Calculated properties

| Crystal | Space group | Functional | Remark | Result |
|---|---|---|---|---|
| PbSiCSn | P3m1 | DFT-PBE | - | unit cell volume (Z = 2) 169.8 Å³; volume per atom 21.23 Å³ |
| L21 ScCo2Sn | - | DFT-r2SCAN | - | cell volume (16 atoms) 240.5 Å³ |
| 4H-Ge | P63/mmc | AM05 | - | unit-cell volume (8 atoms) 185.8 Å³ |
| CaY2Te3 | P-3m1 | r2SCAN+rVV10 | - | cell volume 178.7 Å³; number of formula units Z 1; volume per atom 29.78 Å³ |
| BeThO3 | #160 | DFT-r2SCAN | - | unit cell volume (hexagonal axes, 15 atoms) 171.3 Å³ |
| P2S2Se | Immm | DFT-PBEsol | - | volume of the conventional unit cell 180.1 Å³; number of atoms in the cell 10; volume per atom 18.01 Å³ |
| PbCdS2 | #8 | r2SCAN+rVV10 | - | unit cell volume (8 atoms) 189.5 Å³; volume per atom 23.69 Å³ |
| ZrTi3N4 | #47 | PET-OMat-S (machine-learned potential) | - | unit-cell volume 82.61 Å³; number of formula units Z 1; volume per atom 10.33 Å³ |
| CuAlGeSe4 | I-4 | r2SCAN+rVV10 | - | unit-cell volume (14 atoms) 321.2 Å³ |
| SiGe | #119 | PET-OMat-S (machine-learned potential) | - | conventional cell volume 69.58 Å³; number of formula units Z 2; volume per atom 17.39 Å³ |
| ScTa(PO4)2(SO4) | #9 | DFT-r2SCAN | - | volume of the conventional unit cell (Z = 4) 990.1 Å³ |
| SnPbSi2O8 | #35 | DFT-PBEsol | - | cell volume (24 atoms) 247.0 Å³; volume per atom 10.29 Å³ |
| Rb4AuI3 | Cmmm | r2SCAN+rVV10 | - | conventional cell volume 747.4 Å³; number of atoms in the cell 16 |
| defect chalcopyrite CdIn2Te4 | - | DFT-r2SCAN | - | unit cell volume (Z = 2) 509.0 Å³ |
| MgSnBr6 | #148 | DFT-HSE06 | - | unit cell volume (hexagonal axes) 700.2 Å³; number of formula units Z 3; volume per atom 29.17 Å³ |
| SnSb2Te4 | R3m | r2SCAN+rVV10 | - | cell volume (hexagonal axes, 21 atoms) 686.1 Å³ |
| B6NSb5 | #25 | DFT-PBEsol | - | volume of the unit cell (Z = 1) 189.5 Å³ |
| Nb3VN5 | #8 | DFT-r2SCAN | - | unit cell volume 194.5 Å³; number of formula units Z 2 |
| CdPbO3 | R-3 | DFT-PBEsol | - | unit cell volume (hexagonal axes, Z = 6) 418.4 Å³ |
| H2AsPZrO6 | P3 | SevenNet-0+D3(BJ) (machine-learned potential) | - | unit cell volume (Z = 1) 147.6 Å³; volume per atom 13.42 Å³ |
| Ti2AgCu | P4mm | EAM (force field) | doubtful: it relaxed to a cell whose proportions differ from the given one's by over 8% | unit-cell volume (4 atoms) 65.73 Å³ |
| CsCdGaP2 | #12 | PET-MAD-S 1.6 (machine-learned potential) | - | unit-cell volume 565.7 Å³; number of formula units Z 4 |
| MgAg2Cd | #225 | DFT-PBEsol | - | unit-cell volume 284.9 Å³; number of formula units Z 4 |
| Ho3NiAl3Si2 | #189 | DFT-PBE | - | cell volume 167.9 Å³; number of formula units Z 1 |